Computed values

Crystal; Space group; Method; Result
NaAgHgSiSeTe₃; P1, No. 1; r2SCAN meta-GGA; "unit cell volume 249.4 Å³; number of atoms in the cell 8"
Zn2HgGe3As6; C2; WC; "unit cell volume 577.1 Å³; number of atoms in the cell 24"
AgAlGe; F4̄3m, No. 216; DFT-LDA; "unit cell volume 223.9 Å³; number of atoms in the cell 12"
K4InBr5; I4/m; r2SCAN meta-GGA; "unit cell volume (Z = 2) 723.7 Å³; volume per atom 36.18 Å³"
vanadium diphosphide; C2/m, No. 12; r2SCAN+rVV10; volume of the conventional unit cell (12 atoms) 162.5 Å³
hafnium carbodiimide; Pbcn, No. 60; r2SCANh; unit-cell volume (28 atoms) 451.1 Å³
InGa₂PBi₂; I4̄m2, No. 119; r2SCAN meta-GGA; "volume of the unit cell 355.1 Å³; number of atoms in the cell 12; volume per atom 29.59 Å³"
Ti2O3(SO4); Cccm; r2SCAN+rVV10; "volume of the unit cell (40 atoms) 517.6 Å³; volume per atom 12.94 Å³"
Li₃Sr₄As₃F₂; R3m, No. 160; r2SCAN meta-GGA; "cell volume V (hexagonal axes) 788.8 Å³; number of formula units Z 3"
ordered NbMo₀.₅W₁.₅; P3m1, No. 156; DFT-LDA; "unit cell volume 95.55 Å³; number of atoms in the cell 6"
Ir₂SnSb; P6̄m2, No. 187; r2SCAN+rVV10; "cell volume V 76.96 Å³; number of formula units Z 1"
Sr₂TiSnO₆; Pmm2, No. 25; MACE-MPA-0 (machine-learned potential); cell volume V (Z = 1) 131.3 Å³
sodium aluminum iodide; P2₁/c, No. 14; r2SCAN+rVV10; "conventional cell volume 946.1 Å³; number of formula units Z 4"
titanite-type CaGe₂O₅; C2/c, No. 15; r2SCAN+D3(BJ)-ATM; "volume of the unit cell 362.0 Å³; number of formula units Z 4"
In₃Li; Pm3̄m, No. 221; PET-OMAD-S (machine-learned potential); volume of the unit cell (4 atoms) 89.50 Å³
Sr4LaRh12; I-4m2; r2SCAN meta-GGA; "unit-cell volume 661.6 Å³; number of formula units Z 2"
InGaS₃; Cc, No. 9; GGA-PBEsol; "volume of the unit cell 475.7 Å³; number of atoms in the cell 20; volume per atom 23.78 Å³"
HfZrPdPtSi2; Pmc21; CHGNet 0.3.0 (machine-learned potential); "unit cell volume 197.9 Å³; number of atoms in the cell 12; volume per atom 16.49 Å³"
Ti₂P₄Te; P6̄m2, No. 187; GGA-PBE; cell volume V (Z = 1) 173.1 Å³
NaCu₂NbS₄; P4̄2m, No. 111; r2SCAN+rVV10; cell volume V (8 atoms) 189.7 Å³
B4 magnesium selenide; -; r2SCAN meta-GGA; "unit cell volume (4 atoms) 104.7 Å³; volume per atom 26.19 Å³"
K₂InGaS₄; Pc, No. 7; r2SCAN meta-GGA; "cell volume V 434.9 Å³; number of formula units Z 2"
Pt3Ag4; C2/m; r2SCAN meta-GGA; volume of the conventional unit cell (Z = 2) 227.9 Å³
AlOCl; Pca21; r2SCAN+rVV10; "unit cell volume 220.2 Å³; number of atoms in the cell 12"
Ta₂AlC MAX phase; P6₃/mmc, No. 194; r2SCAN, at 300 K with vibrations; "cell volume V 115.0 Å³; number of atoms in the cell 8"
Mn₂IrRh₂PtGa₂; P4̄m2, No. 115; GGA-PBEsol; unit cell volume (Z = 1) 109.2 Å³
UCaO4; R-3m; GGA-PBEsol; cell volume V (hexagonal axes, Z = 3) 225.0 Å³
CdAlPS; R3m, No. 160; DFT-LDA; unit cell volume (hexagonal axes, 12 atoms) 258.9 Å³
MnCu₂Zn; P4/mmm, No. 123; r2SCAN meta-GGA; "cell volume V 51.52 Å³; number of formula units Z 1"
LiNbO3; P4mm; GGA-PBEsol; "unit cell volume 61.89 Å³; number of atoms in the cell 5; volume per atom 12.38 Å³"
YbIr₃B₂; P6/mmm, No. 191; GGA-PBE; conventional cell volume (Z = 1) 80.76 Å³
InGaAsSb; R3m; PET-MAD-S 1.6+D3(BJ) (machine-learned potential); "unit-cell volume (hexagonal axes) 338.1 Å³; number of atoms in the cell 12"